Simulation summary

* YRhGe2 [Immm], neutral Y vacancy, site 4i at 0 0 0.21, Y-rich: DFT (r2SCAN) unrelaxed formation energy 4.50 eV, change of net moment 0.0 μB
* SrGeO3 [P-1], neutral missing Sr atom (v_{Sr}), site 2i at 0.42 0.84 0.99, Sr-rich: DFT (r2SCAN) unrelaxed formation energy 11.68 eV, change of net moment 2 μB